Calculated properties

Os/GaAs(110) contact / r²SCAN / interfacial energy γ: 1.99 J/m2
C16H14CuI2N2O5 in P-1 / r2SCAN+rVV10 / hull distance: 229 meV/atom / crystal binding energy relative to isolated atoms: 4.94 eV atom⁻¹ / theoretical density: 2.36 g/cm^3 / energy of formation including the spin-orbit interaction: -0.268 eV atom⁻¹